First-principles data

tetragonal tungsten bronze Ba3Ta5O15 / DFT-HSE06 / calculated energy band gap: 0.00 eV
LuInOSe2 in P4/nmm / DSH / calculated energy band gap: 1.60 eV
MgBe2ZnS4 in No. 111, (001)-plane biaxial strain: +2%, cell clamped out of plane / evGW0@r²SCAN / calculated energy band gap: 4.99 eV
Na2NiSeS in Cmc21 / DFT-HSE06 / calculated energy band gap: 2.16 eV
TaNb2WSe8 in No. 44 / DFT-HSE06 / calculated energy band gap: 0.09 eV
Sc8Pt4Cu2ZnCd in P2/m, -2.4% biaxial strain in the (001) plane, other dimensions held / DFT-PBEsol / calculated energy band gap: 0.00 eV
Ag4TeS5 in No. 2 / TASK / calculated energy band gap: 0.91 eV
CaS2C2O6F6 in No. 148 / HSE06+D3(BJ) / calculated energy band gap: 8.51 eV
LaMn3Rh4O12 in Im-3 / DFT-HSE06 / calculated energy band gap: 2.35 eV
La3In3Se2S4 in P1 / PBE0 / calculated energy band gap: 2.23 eV
Pd2Ni4ZnCd5 in No. 139, at a pressure of 6 GPa / DFT-PBEsol / calculated energy band gap: 0.00 eV
BeCdGe2As4 in No. 82 / DFT-PBEsol / calculated energy band gap: 0.30 eV
K3NpZr2Te6 in No. 2 / DFT-HSE06 / calculated energy band gap: 0.00 eV
BaOsN3 in Pmc21 / DFT-HSE06 / calculated energy band gap: 0.00 eV
strontium iron tungstate in No. 225 / DFT-PBEsol / calculated energy band gap: 0.00 eV
TiPtNiZn in No. 119, -0.75% uniaxial deformation along [100] / WC / calculated energy band gap: 0.00 eV